First-principles data

cubic WZnBa2O6 (Fm-3m); RPBE; volume of the conventional unit cell: 569.2 Å³; number of formula units Z: 4; volume per atom: 14.23 Å³
rhombohedral CdSrSSe (R3m); PET-OMat-S+D3(BJ) (machine-learned potential); cell volume (hexagonal axes): 295.9 Å³; number of atoms in the cell: 12; volume per atom: 24.66 Å³
hexagonal Rh6LaP4 (P-6m2); DFT-r2SCAN; unit-cell volume: 160.1 Å³; number of atoms in the cell: 11; volume per atom: 14.55 Å³
monoclinic Sc2Sr2O2S3 (C2/m); DFT-PBEsol; volume of the conventional unit cell (18 atoms): 344.9 Å³
hexagonal Ni2AsSe2 (P63/mmc); r2SCAN+rVV10; unit cell volume: 166.7 Å³; number of formula units Z: 2; volume per atom: 16.67 Å³
tetragonal ZrSrO3 (I4/mcm); DFT-PBE; volume of the unit cell (Z = 4): 284.9 Å³
tetragonal ZnPt5 (P4/mmm); OFR2; unit-cell volume: 88.58 Å³; number of formula units Z: 1
BaCu2Se2 (I4/mmm); PET-OMat-S (machine-learned potential); volume of the unit cell (Z = 2): 218.9 Å³
orthorhombic Nb6Si2CN3 (Amm2); PET-MAD-S 1.6 (machine-learned potential); unit cell volume: 312.3 Å³; number of atoms in the cell: 24; volume per atom: 13.01 Å³
orthorhombic SnCdO2 (Imma); PBE+D3(BJ); conventional cell volume (16 atoms): 272.7 Å³; volume per atom: 17.04 Å³
tetragonal Cr2YRbO6 (P4/mmm); DFT-PBE; volume of the conventional unit cell (Z = 1): 112.7 Å³
monoclinic Te (C2); DFT (LDA); unit cell volume: 192.7 Å³; number of atoms in the cell: 6; volume per atom: 32.11 Å³
tetragonal Ta2Mn3O8 (I41/a); DFT-r2SCAN; unit-cell volume (104 atoms): 1237 Å³; volume per atom: 11.89 Å³
monoclinic In2O3 (C2/m); PET-MAD-S 1.6+D3(BJ) (machine-learned potential); volume of the unit cell (Z = 4): 261.1 Å³
monoclinic MoHgO4 (C2/c); WC; unit cell volume: 316.2 Å³; number of atoms in the cell: 24; volume per atom: 13.17 Å³
beta-GaLiO2; r2SCAN+rVV10; cell volume V: 169.6 Å³; number of atoms in the cell: 16; volume per atom: 10.60 Å³
ferroelectric orthorhombic HfO2; AM05; conventional cell volume (Z = 4): 131.7 Å³
monoclinic PbNa2K2O4 (C2/m); DFT (LDA); volume of the unit cell: 292.6 Å³; number of atoms in the cell: 18; volume per atom: 16.26 Å³
monoclinic GaZr2N (Cm); DFT-PBEsol; volume of the conventional unit cell: 126.2 Å³; number of formula units Z: 2; volume per atom: 15.78 Å³
Nb5MoC3N3 (P3m1); PET-MAD-S 1.6 (machine-learned potential); conventional cell volume: 130.8 Å³; number of formula units Z: 1
tetragonal CdPd5 (P4/mmm); DFT-r2SCAN; conventional cell volume: 93.44 Å³; number of atoms in the cell: 6
trigonal GaInSSe (P3m1); MACE-MPA-0+D3(BJ) (machine-learned potential); unit-cell volume: 416.2 Å³; number of atoms in the cell: 16
tetragonal Zn3Au2AgSc2 (P-4m2); DFT-r2SCAN; cell volume (8 atoms): 135.5 Å³
rhombohedral Co2Fe2Ge (R-3m); DFT-r2SCAN; unit-cell volume (hexagonal axes, 15 atoms): 174.3 Å³
YIn3N4 (Pnma); DFT-r2SCAN; unit cell volume (32 atoms): 523.2 Å³
tetragonal Mg2TeS (I-42d); r2SCAN+rVV10; unit cell volume: 438.4 Å³; number of formula units Z: 4
Hf4AlPb (I422); TM; volume of the unit cell: 253.5 Å³; number of formula units Z: 2; volume per atom: 21.13 Å³
Lu2Ni2O7 (Fd-3m); DFT-r2SCAN; unit cell volume (Z = 8): 909.9 Å³
monoclinic Nb2La2SiO9 (C2/m); SevenNet-l3i5+D3(BJ) (machine-learned potential); unit cell volume: 735.9 Å³; number of atoms in the cell: 56; volume per atom: 13.14 Å³
W2Al (I4/mcm); DFT-r2SCAN; cell volume (Z = 4): 183.2 Å³; volume per atom: 15.27 Å³
trigonal ThLi2As2 (P-3m1); DFT-r2SCAN; volume of the conventional unit cell: 111.9 Å³; number of formula units Z: 1
monoclinic V2CrNbTa2C4 (Pm); MACE-MPA-0 (machine-learned potential); unit-cell volume: 113.5 Å³; number of formula units Z: 1; volume per atom: 11.35 Å³